Simulation summary

intermetallic V4MnGa in P4/mmm; DFT (r2SCAN); energy above hull 94 meV/atom; cohesive energy 4.29 eV/atom; states at Fermi level 0.74 per eV per atom; unenhanced Sommerfeld coefficient 10.50 mJ/(mol K²); density 6.56 g/cm³
AlCo6P4 in P-6m2; PBEsol+DMFT; electronic heat capacity coefficient γ 24.35 mJ/(mol K²)
Sc3AuGa2 in P4/mmm; DFT (r2SCAN); energy above hull 36 meV/atom; cohesive energy 4.24 eV/atom; states at Fermi level 0.57 per eV per atom; unenhanced Sommerfeld coefficient 8.04 mJ/(mol K²); density 6.88 g/cm³; formation energy with spin-orbit coupling -0.719 eV/atom
InRuO4 in P21/c; PET-OMat, harmonic, at constant volume, on a structure that the potential relaxed and DFT didn't; harmonic heat capacity at 298 K by a learned potential 117.0 J/(mol K)
Li4Al4Si3Ge in P-43m; PET-OMAD-S (machine-learned potential); mean linear thermal expansion coefficient at 300 K 12.53 10⁻⁶/K; mean Grüneisen parameter at 300 K 1.154; heat capacity at constant pressure at 300 K 259.3 J/(mol K); entropy at 298.15 K 261.4 J/(mol K)
K3Np3SnS8 in R-3m; r2SCAN+rVV10; energy above hull 38 meV/atom; cohesive energy 4.68 eV/atom; states at Fermi level 0.32 per eV per atom; unenhanced Sommerfeld coefficient 11.4 mJ/(mol K²); density 4.78 g/cm³; formation energy with spin-orbit coupling -1.607 eV/atom
NiInTiS3 in P21/m; DFT (r2SCAN); energy above hull 85 meV/atom; cohesive energy 4.38 eV/atom; states at Fermi level 0.46 per eV per atom; unenhanced Sommerfeld coefficient 6.54 mJ/(mol K²); density 4.51 g/cm³
magnesium manganese rhodium boride Mg2MnRh5B2 in P4/mbm; DFT (r2SCAN); energy above hull 0.0 meV/atom; cohesive energy 5.21 eV/atom; states at Fermi level 0.35 per eV per atom; unenhanced Sommerfeld coefficient 8.2 mJ/(mol K²); density 8.28 g/cm³
intermetallic Ba2Ag2Au15 in R-3m; DFT (r2SCAN); energy above hull 6 meV/atom; cohesive energy 3.54 eV/atom; states at Fermi level 0.20 per eV per atom; unenhanced Sommerfeld coefficient 9.1 mJ/(mol K²); density 14.74 g/cm³; formation energy with spin-orbit coupling -0.325 eV/atom
samarium osmium boride SmOs4B4 in P42/n; DFT (r2SCAN) (remark: 4f levels left out); energy above hull 0.0 meV/atom; states at Fermi level 0.73 per eV per atom; unenhanced Sommerfeld coefficient 15.57 mJ/(mol K²); density 13.9 g/cm³; formation energy with spin-orbit coupling -0.429 eV/atom
Hf2MnCo2 in Immm; DFT (r2SCAN); energy above hull 107 meV/atom; cohesive energy 5.33 eV/atom; states at Fermi level 0.67 per eV per atom; unenhanced Sommerfeld coefficient 7.85 mJ/(mol K²); density 11.37 g/cm³; formation energy with spin-orbit coupling -0.251 eV/atom
intermetallic BaZnAl in P-6m2; DFT (r2SCAN); energy above hull 74 meV/atom; cohesive energy 2.57 eV/atom; states at Fermi level 0.70 per eV per atom; unenhanced Sommerfeld coefficient 4.98 mJ/(mol K²); density 4.24 g/cm³
Ag5Zn8 with Ni on 4 of 10 Ag sites; DFT (r2SCAN) (remark: it fails the test of stability); volume change on forming from the elements -2.78 %; heat of formation -0.0999 eV/atom; energy above competing phases 0.037 eV/atom
amorphous Bi44Te56 oxide; r2SCAN+rVV10 (remark: a learned potential made the glass); vibrational entropy at 300 K 3.24 k_B per atom; zero-point energy 55.9 meV/atom
barium scandium tin selenide Ba2ScSnSe5 in Cmc21; r2SCAN+rVV10; energy above hull 73 meV/atom; cohesive energy 4.56 eV/atom; states at Fermi level 0.34 per eV per atom; unenhanced Sommerfeld coefficient 7.20 mJ/(mol K²); density 5.31 g/cm³; formation energy with spin-orbit coupling -1.713 eV/atom
scandium titanium indium carbide ScTi2InC in P4/mmm; PBEsol+DMFT; electronic heat capacity coefficient γ 9.515 mJ/(mol K²)
calcium copper arsenide CaCuAs in P63/mmc; PET-OMAD-S (machine-learned potential); lowest optical phonon at the zone centre (negative if imaginary) 78.32 cm⁻¹; mean linear thermal expansion coefficient at 300 K 13.04 10⁻⁶/K; mean Grüneisen parameter at 300 K 1.198; heat capacity at constant pressure at 300 K 72.12 J/(mol K); entropy at 298.15 K 104.43 J/(mol K)
yttrium iron silicide YFe2Si2 in I4/mmm; PBEsol+DMFT at 600 K with a fixed double counting; magnetic ions' share of the states at the poorer edge of the gap by DMFT, taken as 0 if there is no gap or a wide band sets it 0.00 %; electronic heat capacity coefficient by DMFT 41.80 mJ/(mol K²)
intermetallic Co2RuIr2 in C2/m; DFT (r2SCAN); energy above hull 113 meV/atom; cohesive energy 5.91 eV/atom; states at Fermi level 0.96 per eV per atom; unenhanced Sommerfeld coefficient 11.35 mJ/(mol K²); density 15.66 g/cm³; formation energy with spin-orbit coupling 0.078 eV/atom
intermetallic ScNbCo4 in F-43m, (110) plane strained biaxially by +1%; PBEsol+DMFT; electronic heat capacity coefficient γ 25.266 mJ/(mol K²)
Ti2InN in P63/mmc, +1.5% biaxial strain in the (0001) plane; PBEsol+DMFT; electronic heat capacity coefficient γ 8.596 mJ/(mol K²)
CaNbNi10 in Pmmm; DFT (r2SCAN); energy above hull 89 meV/atom; cohesive energy 4.63 eV/atom; states at Fermi level 0.79 per eV per atom; unenhanced Sommerfeld coefficient 22.3 mJ/(mol K²); density 7.86 g/cm³
sodium nickel thallium fluoride NaNiTl2F6 in I4/mmm; PBEsol+DMFT; electronic heat capacity coefficient γ 7.33 mJ/(mol K²)
titanium aluminum carbide Ti8AlC4 in I4/m; DFT (r2SCAN); vibrational entropy (50 K) 6 J/(mol K); vibrational entropy (100 K) 43 J/(mol K); vibrational entropy (200 K) 144 J/(mol K); vibrational entropy (298 K) 234 J/(mol K); vibrational entropy (600 K) 429 J/(mol K); vibrational entropy (1000 K) 586 J/(mol K)